DFT results

Crystal & Symmetry & Functional & Remark & Result \\
\hline
LaScOSe2 & C2/m & r2SCAN+rVV10 & - & unit cell volume (20 atoms) 414.2 Å³ \\
CaAlGeH & P3m1 & DFT (PBE) & - & unit cell volume (Z = 1) 71.76 Å³ \\
γ-disilver tungstate & Fd-3m & optB88-vdW & - & unit cell volume (56 atoms) 831.6 Å³; volume per atom 14.85 Å³ \\
inverse spinel nickel gallium oxide & Imma & MACE-MPA-0 (machine-learned potential) & - & unit cell volume 294.3 Å³; number of atoms in the cell 28 \\
ZnNiGeO4 & P4122 & hybrid DFT (HSE06) & - & unit cell volume (28 atoms) 285.9 Å³ \\
Hf3N4 (trihafnium tetranitride) & Fd-3m & PET-OMat-S+D3(BJ) (machine-learned potential) & - & unit cell volume (56 atoms) 731.3 Å³; volume per atom 13.06 Å³ \\
BaCu2Bi4 & Cmmm & rev-vdW-DF2 & - & unit cell volume (14 atoms) 395.2 Å³ \\
B2 ErAu & - & OFR2 & - & unit cell volume 43.30 Å³; number of atoms in the cell 2; volume per atom 21.65 Å³ \\
Ti4N2AsSb & P-6m2 & SevenNet-l3i5 (machine-learned potential) & doubtful: it relaxed to a cell whose proportions differ from the given one's by over 8% & unit cell volume (Z = 1) 111.1 Å³; volume per atom 13.89 Å³ \\
BeZnGe2As4 & I-4 & vdW-DF3-opt2 & - & unit cell volume 343.0 Å³; number of atoms in the cell 16; volume per atom 21.43 Å³ \\
Lu2Si2O7 (lutetium disilicate) & P21/m & DFT (r2SCAN) & - & unit cell volume 270.4 Å³; number of atoms in the cell 22; volume per atom 12.29 Å³ \\
Co2HfSi2 & I4/mmm & hybrid DFT (HSE06) & - & unit cell volume (Z = 2) 129.8 Å³; volume per atom 12.98 Å³ \\